Simulation summary

We ran r²SCAN+rVV10 on Cd2PCl (space group I-42d) and found that its unit cell volume is 436.8 Å³ and its number of atoms in the cell is 16.
We ran PBE on C₂HfW (space group R-3m) and found that its volume of the unit cell (hexagonal axes) is 136.1 Å³ and its number of formula units Z is 3.